First-principles data

PBEsol, harmonic gives RbOH·H2O in Cmc21, #36 a ratio of the lowest phonon gap's upper edge to its lower (1 if there is no gap) by PBEsol of 1.33, a zero-point energy by PBEsol of 169.6 meV per atom, a vibrational entropy at 298 K by PBEsol of 117.6 J/(mol K) and a harmonic heat capacity at 298 K by PBEsol of 80.4 J/(mol K).
DFT (PBEsol) predicts that Cu3AlRh2O6 in C2/m has a mean electronic relative permittivity of 8.950, a mean linear thermal expansion coefficient at 300 K of 4.614 10⁻⁶/K, a mean Grüneisen parameter at 300 K of 0.857, a heat capacity at constant pressure at 300 K of 222.0 J/(mol K), an entropy at 298.15 K of 226.9 J/(mol K) and a long-wavelength refractive index (mean over directions) of 2.992.
a learned potential, harmonic, on a structure that the potential relaxed and DFT didn't gives CdSb7As in P3m1, #156 a ratio of the lowest phonon gap's upper edge to its lower (1 if there is no gap) by a learned potential of 1, a zero-point energy by a learned potential of 17.7 meV per atom and a vibrational entropy at 298 K by a learned potential of 421.2 J/(mol K).
a learned potential, harmonic, at constant volume, on a structure that the potential relaxed and DFT didn't gives CsLi2Cl3 in Imm2, #44 (element: Cs) a harmonic heat capacity at 298 K by a learned potential of 136.8 J/(mol K).
a learned potential, harmonic, on a structure that the potential relaxed and DFT didn't predicts that Y2NiAu3Ge4 in P-4m2, #115 (element: Y) has a ratio of the lowest phonon gap's upper edge to its lower (1 if there is no gap) by a learned potential of 1.14, a zero-point energy by a learned potential of 24.3 meV per atom, a vibrational entropy at 298 K by a learned potential of 417 J/(mol K), a mean frequency of Y's vibrations by a learned potential of 114 cm⁻¹ and a root-mean-square displacement of Y along one axis at 298 K by a learned potential of 0.093 Å.
a learned potential, harmonic, at constant volume, on a structure that the potential relaxed and DFT didn't predicts that Ti5As6 in P-31m has a harmonic heat capacity at 298 K by a learned potential of 253 J/(mol K).
DFT (PBEsol) gives AgNi2Sn in Fm-3m, #225 a lowest optical phonon at the zone centre (negative if imaginary) of 150.5 cm⁻¹, a mean linear thermal expansion coefficient at 300 K of 14.70 10⁻⁶/K, a mean Grüneisen parameter at 300 K of 2.447, a heat capacity at constant pressure at 300 K of 100.16 J/(mol K) and an entropy at 298.15 K of 150.60 J/(mol K).
r²SCAN+U, harmonic gives Li4MoO5 in P-1 a ratio of the lowest phonon gap's upper edge to its lower (1 if there is no gap) by r2SCAN+U of 1, a zero-point energy by r2SCAN+U of 72.5 meV per atom and a vibrational entropy at 298 K by r2SCAN+U of 159 J/(mol K).
PBEsol, harmonic gives CsPaS3 in Pm-3m, #221 (element: Cs) a ratio of the lowest phonon gap's upper edge to its lower (1 if there is no gap) by PBEsol of 1.39, a zero-point energy by PBEsol of 26.1 meV per atom, a vibrational entropy at 298 K by PBEsol of 202.0 J/(mol K), a harmonic heat capacity at 298 K by PBEsol of 118.5 J/(mol K), a frequency of the octahedra's tilt (negative if imaginary) by PBEsol of 58 cm⁻¹ and a mean frequency of Cs's vibrations by PBEsol of 57 cm⁻¹.
PET-OMAD, quasi-harmonic to first order, at constant pressure (on a structure that the potential relaxed and DFT didn't) gives MoSbO5F in Cc, #9 a heat capacity at constant pressure at 300 K by a learned potential of 149.6 J/(mol K).
In experiments on K2O2 (Cmce), the heat capacity is 22.91 cal/(mol K) (298 K). DFT (PBEsol) predicts that KO in P63/mmc has a lowest optical phonon at the zone centre (negative if imaginary) of 80.77 cm⁻¹, a mean Grüneisen parameter at 300 K of 1.222, a heat capacity at constant pressure at 300 K of 2.742 k_B per atom and an entropy at 298.15 K of 3.807 k_B per atom.
PET-OMAD-S (machine-learned potential) gives L10 PdAu in P4/mmm a mean linear thermal expansion coefficient at 300 K of 12.41 10⁻⁶/K, a mean Grüneisen parameter at 300 K of 2.565, a heat capacity at constant pressure at 300 K of 49.68 J/(mol K) and an entropy at 298.15 K of 79.92 J/(mol K).